Rb3Ta(O2)4 (space group I-42m) was studied in DFT (r2SCAN), where its ΔE_hull equals 96 meV/atom, its cohesive energy equals 4.31 eV atom⁻¹, its mass density equals 4.67 g cm⁻³ and its formation energy with SOC equals -1.562 eV atom⁻¹.

Within DFT (r2SCAN), CaAu4Zn (space group Cmcm) is found to have a number of 5d electrons per gold atom in filled states of 9.8, an occupied Au 5d band center relative to the Fermi level of -4.51 eV, a number of 3d electrons per zinc atom in filled states of 10 and an occupied Zn 3d band center relative to the Fermi level of -7.62 eV.

Within DFT (r2SCAN), Cs2W2O7 (space group P21/c) is found to have a mean Bader charge on cesium atoms of 0.89 e, a mean Bader charge on tungsten atoms of 3.08 e and a mean Bader charge on oxygen atoms of -1.14 e.

Cd3ZnSe4 (space group P-43m) was studied in DFT (PBEsol) (remark: doubtful), where its static k value equals 12.0.

Within DFT (r2SCAN), Sc2AgZn (space group Fm-3m) is found to have a Drude plasma frequency of 5.09 eV, an rms electron group velocity at EF of 5.32 ×10⁵ m/s and a resistivity–mean free path product (ρλ) of 10.5 ×10⁻¹⁶ Ω m².

K2Sn2Si2O7 (space group P-3m1) (at 600 K) was studied in DFT (r2SCAN), where its 100 × F_cubic/F_harmonic at classical thermal displacements equals 22, its Γ_4ph as a percentage of Γ_total for heat-carrying phonons equals 22 and its coherences' conductivity κC as a percentage of total lattice thermal conductivity equals 18.

Within the study of a defect (r²SCAN, against HSE06's band edges), interstitial H in Rb2LiPO4 (space group Cmc21) is found to have a defect formation enthalpy at mid-gap EF under the growth conditions most favourable to the defect of 2.05 eV.

Within DFT (r2SCAN), Y3Si5 on BeTe(110) is found to have an interface energy per unit area of -0.24 J/m2.

CrSi2 (space group Fddd) (at 600 K) was studied in DFT (r2SCAN), where its upper cut-off frequency enclosing 50% of the integrated spectral thermal conductivity κ(ω) equals 192 cm^-1 and its upper cut-off frequency enclosing 90% of the integrated spectral thermal conductivity κ(ω) equals 350 cm^-1.

Hf2Pt2GaSb (space group I-42d) was studied in DFT (r2SCAN) (remark: signs depend on the cell's orientation), where its piezoelectric strain constant d14 equals -3.0 pC/N and its piezoelectric strain constant d36 equals -2.6 pC/N.

Electrons in the conduction band of Ga2SiSe (space group I-42d) was studied in r²SCAN with spin–orbit coupling, where its highest power factor normalised by the relaxation time at room temperature equals 17 ×10¹⁰ W/(m K² s), its highest power factor normalised by the relaxation time at 600 K equals 60 ×10¹⁰ W/(m K² s) and its highest power factor normalised by the relaxation time at 900 K equals 110 ×10¹⁰ W/(m K² s).

Within ensemble Monte Carlo (on r²SCAN's valleys corrected by HSE06), CdAs2 (space group I4122) is found to have an electron drift velocity reduction from E_peak to 2E_peak of 28 %, a peak electron drift velocity of 0.83 10⁷ cm/s, a field required for 90% of maximum electron velocity of 12 kV/cm, a μe along the field (Monte Carlo) of 750 cm²/(V s), a threshold field Eth for peak electron velocity of 16 kV/cm and an electron ⟨v⟩ over the first 50 nm travelled at F = 100 kV/cm of 2.62 10⁷ cm/s.

V2O3(SO4)2 (space group P21/c) was studied in DFT (r2SCAN), where its ΔE_hull equals 0.0 meV/atom, its cohesive energy equals 4.96 eV atom⁻¹ and its mass density equals 2.77 g cm⁻³.

Within DFT (r2SCAN), Sr2MgReO6 (space group I4/m) is found to have an abs(CQ) for Mg of 0.330 MHz, a highest ν_NQR(Mg) of 0.099 MHz, a Vzz at the Re nucleus of -1.32 ×10²¹ V/m², an asymmetry parameter η of the Re EFG tensor of 0.00, an abs(CQ) for Re of 61.7 MHz and a highest ν_NQR(Re) of 18.5 MHz.

TiCu2P2 (space group P-3m1) was studied in DFT (r2SCAN), where its ratio of absorption cross-section to particle volume for a small sphere suspended in water at wavelengths of 400 to 700 nm equals 13 μm²/μm³ and its ratio of absorption cross-section to particle volume for a small sphere suspended in water at wavelengths of 700 to 1350 nm equals 4.4 μm²/μm³.

BaMg2Zn (space group R3m) was studied in DFT (PBEsol), where its density of electronic states g(E) within roughly 0.2 eV on either side of the Fermi level equals 0.880 states/eV per atom, its avg. Fermi velocity vF equals 3.575 10⁵ m/s, its shear modulus (VRH average) equals 11.81 GPa, its E_Hill equals 30.56 GPa, its second-order elastic constant C11 equals 54.40 GPa and its second-order elastic constant C12 equals 18.53 GPa.